Simulation summary

[r2SCAN+rVV10] K3LiU2S6 (C2/m): net spin moment = 0.33 μB per atom
[r²SCAN] Al3Si (P21/m): net spin moment = 0.00 μB per atom
[r²SCAN] TiMn3 (C2/m): net spin moment = 0.00 μB per atom
[r2SCAN+U] MnV2O6 (manganese metavanadate) (P-31m): net spin moment = 0.00 μB per atom
[r²SCAN] IrCu5 (C2/m): net spin moment = 0.07 μB per atom
[r2SCAN+U+rVV10] CaCu2O3 (Pmmn): net spin moment = 0.00 μB per atom
[r2SCAN+rVV10] GeNbSbO6 (P3): net spin moment = 0.00 μB per atom
[r2SCAN+rVV10] K3Ce3InS8 (R-3m): net spin moment = 0.00 μB per atom
[r²SCAN] KCrF3 (potassium chromium trifluoride) (Pnma): net spin moment = 0.00 μB per atom
[r2SCAN+U] NaCeSnCl6 (P-31c): net spin moment = 0.11 μB per atom
[r2SCAN+U] Ba2ZrWO6 (I4/mmm): net spin moment = 0.00 μB per atom
[r²SCAN] Mn2NF (P-3m1): net spin moment = 0.09 μB per atom
[r2SCAN0] orthorhombic LuFeO3 (Pnma) (remark: in its own antiferromagnetic order): net spin moment = 0.00 μB per atom [lab value: saturation moment per atom 0.0108 μB (orthoferrite, in a saturating field, weak ferromagnetic moment of canted antiferromagnet)]
[r2SCAN+U] MgMn3TiO8 (C2/m): net spin moment = 0.00 μB per atom
[r²SCAN] L12 FeNi3 (Pm-3m): net spin moment = 1.33 μB per atom [lab value: saturation moment per atom 1.22 μB (single crystal, 300 K, atomically ordered, volume magnetization)]
[r2SCAN+rVV10] PuI3 (plutonium triiodide) (Cmcm): net spin moment = 1.25 μB per atom